## IrCa<sub>2</sub>O<sub>4</sub> [P-62m, no. 189]
HSE06 results
sizes of the largest moments within atomic spheres (Ir): 0.51 μB

## La2CoFeO6 [R-3]
r²SCAN+U and HSE06 results
strongest infrared line: 404 cm-1
strongest infrared line's intensity: 2238 km/mol
total infrared intensity: 10237 km/mol
highest polar longitudinal frequency: 689 cm-1